DFT results

According to r2SCAN meta-GGA, iron monoboride (FeB) in Cmcm has a magnetic moment per formula unit of 1.75 μB.

According to r2SCAN+U, F6FeZr in P-1 (remark: the magnetic order is undecided) has a magnetic moment per formula unit of 4.0 μB.

At the rev-vdW-DF2 level, NbWV2S5Te3 in Pm (remark: another spin order may be lower) shows a magnetic moment per formula unit of 1.35 μB.

At the SCAN level, F6NbTi in Fm-3m (remark: doubtful: a missing or small moment may come from starting with too little spin, or none; another spin order may be lower) shows a magnetic moment per formula unit of 1.09 μB.

According to r2SCAN+rVV10, CsKO3Sn2 in R32 has a magnetic moment per formula unit of 0.00 μB.

At the r2SCAN+U level, CrMg2O6Ru in R3 shows a magnetic moment per formula unit of 0.00 μB.

According to DFT (PBE), Ga3MnO6 in P-1 has a magnetic moment per formula unit of 4.0 μB.

According to DFT-LDA, Fe3MnNi2Pt2 in Amm2 (remark: another spin order may be lower) has a magnetic moment per formula unit of 13.26 μB.